| Compound | Symmetry | Case | Theory | Remark | Result | expt. |
|---|---|---|---|---|---|---|
| tetragonal Sc4TaCd5 | P4/mmm | - | DFT (r2SCAN) | - | density 7.282 g/cm³; mean nearest-neighbour distance 3.003 Å; lattice parameter a 3.497 Å; c-axis lattice parameter 17.21 Å; mean distance between the tantalum site and the 8 closest atoms 2.953 Å | - |
| orthorhombic Y4MnN5 | Pmmn | - | DFT (r2SCAN) | - | density 5.84 g/cm³; formation energy ΔEcp relative to the most competing phases 37 meV atom⁻¹; E_coh 6.01 eV atom⁻¹ | - |
| orthorhombic LiBa3Ru2O9 | Cmcm | - | DFT (r2SCAN) | - | density 6.19 g/cm³; formation energy ΔEcp relative to the most competing phases -53 meV atom⁻¹; E_coh 5.21 eV atom⁻¹ | - |
| Cr6CoRh | Pm-3 | 1 + 1 superlattice | DFT (r2SCAN) | - | density 8.436 g/cm³; lattice parameter a 4.535 Å; Rh–neighbour distance averaged over the 12 closest atoms 2.573 Å | - |
| hexagonal Ir6Ge2Si | P-62m | - | DFT (PBEsol) | - | density 17.69 g/cm³; mean nearest-neighbour distance 2.568 Å; lattice parameter a 7.221 Å; c-axis lattice parameter 2.758 Å; Ir-site bond distance averaged over the first neighbor shell 2.730 Å | - |
| monoclinic Sr12LaLu23O48 | Cm | - | DFT (r2SCAN) | - | density 8.32 g/cm³; formation energy ΔEcp relative to the most competing phases 39 meV atom⁻¹; E_coh 6.70 eV atom⁻¹ | - |
| Co2FeRuS5 | I-4 | - | r2SCAN+rVV10 | - | density 5.16 g/cm³; formation energy ΔEcp relative to the most competing phases 85 meV atom⁻¹; E_coh 4.62 eV atom⁻¹; DOS at the Fermi level 0.26 per eV per atom | - |
| Ge36Se42S22 glass | - | - | r2SCAN+rVV10 | a learned potential made the glass | density 3.79 g/cm³ | - |
| NiRhGe2 | Pmc21 | - | DFT (r2SCAN) | - | density 8.96 g/cm³; formation energy ΔEcp relative to the most competing phases 0 meV atom⁻¹; E_coh 4.88 eV atom⁻¹; DOS at the Fermi level 0.36 per eV per atom | - |
| tetragonal MgPt5As | P4/mmm | - | DFT (r2SCAN) | - | density 16.07 g/cm³; formation energy ΔEcp relative to the most competing phases -23 meV atom⁻¹; E_coh 5.24 eV atom⁻¹; DOS at the Fermi level 0.39 per eV per atom | - |
| Ba7Sr2 | P-62m | - | DFT (r2SCAN) | - | density 3.27 g/cm³ | - |
| TiWN3 | R32 | - | DFT (r2SCAN) | - | density 8.54 g/cm³; E_coh 6.30 eV atom⁻¹; DOS at the Fermi level 0.47 per eV per atom | - |
| Cd4MgSe5 | R-3m | - | hybrid DFT (HSE06) | - | density 6.412 g/cm³; mean nearest-neighbour distance 2.815 Å; lattice parameter a 3.992 Å; c-axis lattice parameter 48.91 Å; mean distance between the cadmium site and the 6 closest atoms 2.837 Å | - |
| rhombohedral Cs2InBi3 | R3m | - | r2SCAN+rVV10 | - | density 7.49 g/cm³; E_coh 2.35 eV atom⁻¹; DOS at the Fermi level 0.51 per eV per atom | - |
| trigonal Ti3Mn2Au | P-3m1 | - | DFT (r2SCAN) | - | density 7.83 g/cm³; E_coh 4.18 eV atom⁻¹; DOS at the Fermi level 0.98 per eV per atom | - |
| hexagonal calcium fluoride | P63/m | - | DFT (r2SCAN) | - | density 3.10 g/cm³; formation energy ΔEcp relative to the most competing phases 157 meV atom⁻¹; E_coh 5.37 eV atom⁻¹ | CaF2 (CaF2 type, Fm-3m): density = 3.18 g/cm³; CaF2 (Fm-3m): cohesive energy = 1548 kJ/mol (298 K, enthalpy of atomization at 25 C) |
| tetragonal Ag7MgAu8F32 | I422 | - | PBE0 | - | density 6.74 g/cm³; formation energy ΔEcp relative to the most competing phases 61 meV atom⁻¹ | - |
| tetragonal CsAgPo | P4/nmm | - | DFT (r2SCAN) | - | density 6.456 g/cm³; mean nearest-neighbour distance 3.299 Å; lattice parameter a 5.205 Å; c-axis lattice parameter 8.542 Å; mean distance between the cesium site and the 9 closest atoms 3.888 Å | - |
| Ba2Cr2Ti4O13 | C2/m | - | DFT (r2SCAN) | - | density 4.91 g/cm³; formation energy ΔEcp relative to the most competing phases -2 meV atom⁻¹; E_coh 6.33 eV atom⁻¹ | - |
| orthorhombic HfSnS3 | Pnma | - | r2SCAN+rVV10 | - | density 5.52 g/cm³; formation energy ΔEcp relative to the most competing phases -12 meV atom⁻¹; E_coh 5.18 eV atom⁻¹ | density = 5.578 g/cm³ (orthorhombic, calculated from X-ray cell) |
| monoclinic Tl2HgCd3Te5 | Pm | - | r2SCAN+rVV10 | - | density 7.03 g/cm³; formation energy ΔEcp relative to the most competing phases 27 meV atom⁻¹; E_coh 2.38 eV atom⁻¹ | - |
| orthorhombic NdFeTe3 | Cmcm | - | r2SCAN+rVV10 | - | density 7.27 g/cm³; formation energy ΔEcp relative to the most competing phases 95 meV atom⁻¹; DOS at the Fermi level 0.38 per eV per atom | - |
| NiZnGa4 | I4/mcm | - | r2SCAN+rVV10 | - | density 7.41 g/cm³; formation energy ΔEcp relative to the most competing phases 27 meV atom⁻¹; E_coh 3.28 eV atom⁻¹; DOS at the Fermi level 0.32 per eV per atom | - |
| 78.8TiO2·21.2Al2O3 glass | - | - | r2SCAN+rVV10 | a learned potential made the glass | density 3.66 g/cm³ | - |
| ZrRuB | P-62m | - | DFT (r2SCAN) | - | density 8.47 g/cm³; formation energy ΔEcp relative to the most competing phases 56 meV atom⁻¹; E_coh 6.81 eV atom⁻¹; DOS at the Fermi level 0.28 per eV per atom | - |
| cubic InUF6 | Fm-3m | - | r2SCAN+U | - | density 3.51 g/cm³ | - |
| Si0.72Al0.28O0.726N0.756 glass | - | - | r2SCAN+rVV10 | a learned potential made the glass | density 2.89 g/cm³ | - |
| orthorhombic Tl4BaS7 | Pmn21 | - | DFT (r2SCAN) | - | density 5.83 g/cm³; formation energy ΔEcp relative to the most competing phases 80 meV atom⁻¹; E_coh 3.16 eV atom⁻¹ | - |
| monoclinic NaBe2AsH2 | P21/m | - | DFT (r2SCAN) | - | density 2.38 g/cm³ | - |
| amorphous Ni67Si19Ir14 | - | - | DFT (r2SCAN) | a learned potential made the glass | density 10.446 g/cm³; ⟨CN⟩ 12.053; bond length averaged over all bonds 2.507 Å; E_form -0.203 eV atom⁻¹ | - |
| hexagonal Ti2V3P5 | P-6m2 | - | r2SCAN+rVV10 | - | density 4.55 g/cm³; formation energy ΔEcp relative to the most competing phases 102 meV atom⁻¹; E_coh 5.23 eV atom⁻¹; DOS at the Fermi level 0.38 per eV per atom | - |
| monoclinic Fe4SnSe3S2 | P21/m | - | r2SCAN+rVV10 | - | density 4.97 g/cm³; formation energy ΔEcp relative to the most competing phases 61 meV atom⁻¹; E_coh 4.14 eV atom⁻¹; DOS at the Fermi level 0.11 per eV per atom | - |